DFT results

[HSE06 + SOC] CuMo₂O₈Sb (C2/c), n-type conduction: highest power factor over relaxation time (300 K) = 10 ×10¹⁰ W/(m K² s), highest power factor over relaxation time (600 K) = 19 ×10¹⁰ W/(m K² s), highest power factor over relaxation time (900 K) = 22 ×10¹⁰ W/(m K² s)
[r2SCAN+rVV10] amorphous Te₈₀Si₂₀ (remark: a learned potential made the glass): harmonic heat capacity (100 K) = 0.170 J/(g K), harmonic heat capacity (150 K) = 0.194 J/(g K), harmonic heat capacity (200 K) = 0.207 J/(g K), harmonic heat capacity (250 K) = 0.215 J/(g K), harmonic heat capacity (300 K) = 0.219 J/(g K), harmonic heat capacity (400 K) = 0.224 J/(g K)
[DFT (r2SCAN)] BiO₉RhSe₃ (P2₁2₁2₁): nearest neighbours (Se–O) = 1.70 Å, nearest neighbours (Rh–O) = 2.00 Å, nearest neighbours (Bi–O) = 2.19 Å
[r2SCAN+rVV10] tetragonal ZrO₂(001) covered by cubic PtAl(100) (remark: this method failed a lab check: work of separation): work of separation = 1.76 J/m²
[r2SCAN+rVV10] BaLaS₂ (R3̄m): shear modulus = 35.9 GPa, Young's modulus = 91.0 GPa, Poisson ratio = 0.27, density = 4.99 g/cm³, hydrostatic bulk modulus = 65.1 GPa, universal anisotropy index = 1.6
[r2SCAN+rVV10] cubic antiperovskite OSnSr₃, (100)-oriented surface, terminated by SrSn over Sr₂O: work function = 3.33 eV
[DFT (r2SCAN)] Ca₂Ge₃Ni (Pmm2): formation energy = -0.59 eV/atom
[DFT (r2SCAN)] Al₃ScTi₂ (Imma): shear modulus = 68.6 GPa, Young's modulus = 168 GPa, Poisson ratio = 0.22, density = 3.57 g/cm³, hydrostatic bulk modulus = 101 GPa, universal anisotropy index = 0.87